## ZrSn2S6, two-dimensional crystal
PBE0@PBE results
CBM depth below vacuum: 4.88 eV

## ordered In0.5Ga0.5N, (11-20) surface slab, slab thickness of about 8 Å, indexed in the ordered cell, In atoms nearest the surface replaced with Sb
GGA-PBEsol results
CBM depth below vacuum: 3.69 eV